## PbWO5 in Pc, no. 7
PBE results
unit cell volume: 202.5 Å³
number of formula units Z: 2
volume per atom: 14.47 Å³

## K4BePAs in R3m
PBE results
unit cell volume (hexagonal axes, Z = 3): 707.6 Å³
volume per atom: 33.69 Å³

## ScTaB2 in Amm2, no. 38
r²SCAN+D3(BJ) results
cell volume V: 95.40 Å³
number of atoms in the cell: 8

## La2ZnAl7 in P4mm, no. 99
r²SCAN results
unit cell volume (Z = 1): 207.9 Å³

## EuMg2Ag4 in I4/mmm, no. 139
SevenNet-0 (machine-learned potential) results
unit cell volume (Z = 2): 302.4 Å³

## karrooite (magnesium dititanate) in Cmcm, no. 63
PET-OMat (a learned potential that was trained on PBE), at its own relaxed structure and not DFT's results
cell volume (32 atoms): 374.1 Å³

## CuBe2GaSe4 in I-42m
r²SCAN results
conventional cell volume: 311.0 Å³
number of atoms in the cell: 16
volume per atom: 19.44 Å³

## scandium sesquioxide in R3m, no. 160
PBEsol results
unit cell volume (hexagonal axes, 15 atoms): 182.0 Å³

## cubic strontium molybdenum trioxide in Pm-3m, no. 221
HSE06 results
unit cell volume: 61.66 Å³
number of formula units Z: 1

## SrCa2BiN3 in P21/m
r²SCAN results
conventional cell volume: 604.0 Å³
number of formula units Z: 4

## UPdPt4 in F-43m, no. 216
vdW-DF-cx results
unit cell volume (Z = 4): 406.2 Å³
volume per atom: 16.92 Å³

## SrInSiH in P3m1, no. 156
r²SCAN results
cell volume: 85.85 Å³
number of formula units Z: 1

## Ni in Im-3m
SevenNet-l3i5 (machine-learned potential) results
volume of the unit cell: 21.73 Å³
number of atoms in the cell: 2

## germanium(IV) oxide in Ima2, no. 46
r²SCAN results
unit cell volume (Z = 8): 461.2 Å³
volume per atom: 19.21 Å³

## Sr3Pd6Sn3AsP2 in Fmm2
PBEsol results
unit cell volume: 1231 Å³
number of atoms in the cell: 60

## TaTiNb5V5 in P2/m
optPBE-vdW results
unit cell volume (12 atoms): 194.9 Å³

## Au5Ni4 in I4/mmm, no. 139
EAM (force field) results
unit-cell volume: 260.9 Å³
number of atoms in the cell: 18

## T2-MgAl2C2 in P-3m1, no. 164
PET-OMat-S (machine-learned potential) results
unit-cell volume: 57.71 Å³
number of formula units Z: 1

## γ-titanium monoaluminide in P4/mmm, no. 123
BEEF-vdW results
volume of the unit cell: 32.32 Å³
number of formula units Z: 1

## Nb3Co2Al3 in P-62m, no. 189
r²SCAN+rVV10 results
volume of the conventional unit cell (Z = 1): 122.3 Å³

## NiP in Cmcm
PBEsol results
unit-cell volume (Z = 4): 96.92 Å³
volume per atom: 12.12 Å³

## CaIrSn in P4/nmm
r²SCAN results
cell volume (6 atoms): 139.3 Å³
volume per atom: 23.22 Å³

## Y2Au6Al3 in R-3c, no. 167
r²SCAN results
volume of the unit cell (hexagonal axes): 1265 Å³
number of atoms in the cell: 66
volume per atom: 19.17 Å³

## Ga3Al5N7Sb in P3m1, no. 156
PET-OMat-S (machine-learned potential) results
cell volume (16 atoms): 215.9 Å³

## TaNb3CN in Imm2, no. 44
PET-OMAD-S (machine-learned potential) results
unit cell volume: 164.0 Å³
number of formula units Z: 2

## YScAl4 in F-43m
HSE06 results
conventional cell volume: 460.5 Å³
number of formula units Z: 4

## Mn3O4 in I41/amd
PBEsol, at 300 K with vibrations, on the crystal relaxed again in that results
cell volume (28 atoms): 303.8 Å³

## HfTiN2 in Pmmn, no. 59
vdW-DF-C09 results
volume of the conventional unit cell: 83.91 Å³
number of formula units Z: 2

## Cs3LuCl3Br3 in R3m, no. 160
PET-OMAD-S (machine-learned potential) results
conventional cell volume (hexagonal axes): 1252 Å³
number of formula units Z: 3

## V6MoRh in Cmmm, no. 65
r²SCAN+SOC results
volume of the conventional unit cell (Z = 2): 215.4 Å³

## diamond-cubic Ge in Fd-3m
LDA results
conventional cell volume (8 atoms): 182.1 Å³

## BaAgCuS2 in P4/nmm, no. 129
r²SCAN results
cell volume: 209.2 Å³
number of atoms in the cell: 10
volume per atom: 20.92 Å³